At the Boltzmann equation in r2SCAN+rVV10, with Tl's mass set to 85.5 level, tetragonal thallium mercury tin telluride (Tl2HgSnTe4) in I-42m, no. 121 (temperature: 300, mass of: Tl, mass: 85.5) shows a relative coherence contribution to the lattice thermal conductivity at room temperature (BTE, r2SCAN, one element's mass changed) of 24.73 %, a r2SCAN BTE 4ph share of heat-carrying phonon scattering at room temperature with mass substitution on one element of 24.1 %, a phonon MFP at 50% κL accumulation at room temperature from the r2SCAN BTE with the atomic mass of one element modified of 8.5 nm, a κL along a at room temperature (BTE, r2SCAN, one element's mass modified) of 0.32 W/mK, a phonon thermal conductivity along the b axis at room temperature from r²SCAN Boltzmann transport calculations with the mass of one atomic species modified of 0.32 W/mK and a phonon thermal conductivity in the c direction at room temperature from the BTE with r2SCAN force constants and one element assigned a different mass of 0.53 W/mK.